Simulation summary

## monoclinic ZrS$_3$(001)/half-Heusler HoNiSb(110) interface
r2SCAN+rVV10 with HSE06 band edges results
remark: 4f levels left out
valence band lineup (ZrS$_3$ measured from HoNiSb): -1.43 eV
conduction band lineup (ZrS$_3$ measured from HoNiSb): 0.12 eV

## trigonal PtS$_2$(0001)/rhombohedral GeTe(11$\bar{2}$0) interface
r2SCAN+rVV10 with HSE06 band edges results
valence band lineup (PtS$_2$ measured from GeTe): -0.788 eV
conduction band lineup (PtS$_2$ measured from GeTe): -0.293 eV

## Fm-3m BaO(100) on Cmc21 SrBi2Ta2O9(100)
r2SCAN+rVV10 with HSE06 band edges results
valence band lineup (BaO measured from SrBi$_2$Ta$_2$O$_9$): 1.03 eV
conduction band lineup (BaO measured from SrBi$_2$Ta$_2$O$_9$): 0.520 eV

## I-42d CdSiAs2(110) on I-42d AgAlS2(110)
r2SCAN+rVV10 with HSE06 band edges results
remark: this method missed its lab check
valence band lineup (CdSiAs$_2$ measured from AgAlS$_2$): 1.14 eV
conduction band lineup (CdSiAs$_2$ measured from AgAlS$_2$): -0.60 eV

## monoclinic Ca$_3$V$_2$O$_8$(100)/monoclinic GeS$_2$(001) interface
r2SCAN+rVV10 with HSE06 band edges results
valence band lineup (Ca$_3$V$_2$O$_8$ measured from GeS$_2$): -0.87 eV
conduction band lineup (Ca$_3$V$_2$O$_8$ measured from GeS$_2$): 0.67 eV

## Fm-3m Na2Se(111) on P63mc CdS(0001)A
r2SCAN+rVV10 with HSE06 band edges results
valence band lineup (Na$_2$Se measured from CdS): -0.38 eV
conduction band lineup (Na$_2$Se measured from CdS): 0.38 eV

## tetragonal BaTiO$_3$(110)/monoclinic Cu$_2$SiSe$_3$(010) interface
r2SCAN+rVV10 with HSE06 band edges results
valence band lineup (BaTiO$_3$ measured from Cu$_2$SiSe$_3$): -2.83 eV
conduction band lineup (BaTiO$_3$ measured from Cu$_2$SiSe$_3$): -0.964 eV

## Fm-3m RbCl(110) on Pnma LaGaO3(100)
r2SCAN+rVV10 with HSE06 band edges results
valence band lineup (RbCl measured from LaGaO$_3$): -0.938 eV
conduction band lineup (RbCl measured from LaGaO$_3$): -0.150 eV

## F-43m AlP(110) on P63mc PbI2(0001) [4H polytype], fit 2
r2SCAN+rVV10 with HSE06 band edges results
valence band lineup (AlP measured from PbI$_2$): 0.503 eV
conduction band lineup (AlP measured from PbI$_2$): 0.569 eV

## orthorhombic RbO(011)/orthorhombic CsO(011) interface
r2SCAN+rVV10 with HSE06 band edges results
valence band lineup (RbO measured from CsO): -0.0572 eV
conduction band lineup (RbO measured from CsO): 0.214 eV

## R-3m Cs2O(0001) on Fm-3m ZrO2(111)
r2SCAN+rVV10 with HSE06 band edges results
valence band lineup (Cs$_2$O measured from ZrO$_2$): 4.12 eV
conduction band lineup (Cs$_2$O measured from ZrO$_2$): 1.39 eV

## chalcopyrite MgGeAs$_2$(100)/tetragonal AlInP$_2$(001) [zincblende (100)] interface, lattice match 4
HSE06 results
remark: not checked against measurements
valence band lineup (MgGeAs$_2$ measured from AlInP$_2$): 0.30 eV
conduction band lineup (MgGeAs$_2$ measured from AlInP$_2$): -0.36 eV

## cubic SrO(100)/hexagonal SrIn$_2$P$_2$(0001) interface
r2SCAN+rVV10 with HSE06 band edges results
valence band lineup (SrO measured from SrIn$_2$P$_2$): -2.83 eV
conduction band lineup (SrO measured from SrIn$_2$P$_2$): 0.947 eV

## cubic GaSb(110)/tetragonal HfO$_2$(100) interface
r2SCAN+rVV10 with HSE06 band edges results
valence band lineup (GaSb measured from HfO$_2$): 3.99 eV
conduction band lineup (GaSb measured from HfO$_2$): -1.70 eV

## hexagonal Al$_5$C$_3$N(0001)/cuprite Cu$_2$O(111) interface
r2SCAN+rVV10 with HSE06 band edges results
valence band lineup (Al$_5$C$_3$N measured from Cu$_2$O): -0.26 eV
conduction band lineup (Al$_5$C$_3$N measured from Cu$_2$O): 0.09 eV

## tetragonal AlInAs$_2$(112) [zincblende (110)]/cubic AlAs(110) interface
r2SCAN+rVV10 with dielectric-dependent hybrid r2SCAN band edges results
remark: not checked against measurements
valence band lineup (AlInAs$_2$ measured from AlAs): 0.46 eV
conduction band lineup (AlInAs$_2$ measured from AlAs): -0.19 eV

## perovskite SrBiO$_3$(011)/4H SiC(0001)B interface, lattice match 3
r2SCAN+rVV10 with HSE06 band edges results
valence band lineup (SrBiO$_3$ measured from SiC): -0.00634 eV
conduction band lineup (SrBiO$_3$ measured from SiC): -2.06 eV

## trigonal Mg$_4$Ta$_2$O$_9$(0001)/monoclinic In$_2$Ge$_2$O$_7$(010) interface
r2SCAN+rVV10 with HSE06 band edges results
valence band lineup (Mg$_4$Ta$_2$O$_9$ measured from In$_2$Ge$_2$O$_7$): 0.0989 eV
conduction band lineup (Mg$_4$Ta$_2$O$_9$ measured from In$_2$Ge$_2$O$_7$): 2.11 eV

## cubic MgAl$_2$O$_4$(100)/orthorhombic LaAsTe(001) interface
r2SCAN+rVV10 with HSE06 band edges results
valence band lineup (MgAl$_2$O$_4$ measured from LaAsTe): -4.74 eV
conduction band lineup (MgAl$_2$O$_4$ measured from LaAsTe): 2.08 eV

## orthorhombic CaMnO$_3$(010)/monoclinic AlGa$_3$N$_4$(010) [wurtzite (11-20)] interface
r2SCAN+rVV10 with HSE06 band edges results
valence band lineup (CaMnO$_3$ measured from AlGa$_3$N$_4$): -0.699 eV
conduction band lineup (CaMnO$_3$ measured from AlGa$_3$N$_4$): -2.52 eV

## P42/nmc HfO2(001) on P63/mmc Na3As(0001)
r2SCAN+rVV10 with HSE06 band edges results
valence band lineup (HfO$_2$ measured from Na$_3$As): -4.78 eV
conduction band lineup (HfO$_2$ measured from Na$_3$As): 0.81 eV

## rhombohedral RbDyS$_2$(0001)/orthorhombic BaPdS$_2$(010) interface
r2SCAN+rVV10 with HSE06 band edges results
remark: 4f levels left out
valence band lineup (RbDyS$_2$ measured from BaPdS$_2$): 0.46 eV
conduction band lineup (RbDyS$_2$ measured from BaPdS$_2$): 2.40 eV

## cubic AlAs(110)/zinc-blende BeTe(110) interface
r2SCAN+rVV10 results
valence band lineup (AlAs measured from BeTe): -0.31 eV

## cubic InP(110)/orthorhombic PbCl$_2$(100) interface
r2SCAN+rVV10 with HSE06 band edges results
valence band lineup (InP measured from PbCl$_2$): 2.19 eV